Crystal & Symmetry & Functional & Result \\
\hline
rock-salt EuSe & Fm-3m & PBEsol & unit cell volume 213.2 Å³; number of formula units Z 4; volume per atom 26.65 Å³ \\
Rb₂CaZnF₆ & Fm-3m & PBEsol & volume of the conventional unit cell (Z = 4) 619.6 Å³ \\